Simulation summary

rock-salt SrO (Fm-3m), +1.6% biaxial strain in the (001) plane, other dimensions held / r2SCAN / average nearest-neighbor distance ⟨dNN⟩ 2.580 Å / smallest first-neighbour distance of oxygen 2.580 Å / longest O–X distance (X = first-shell neighbor) 2.621 Å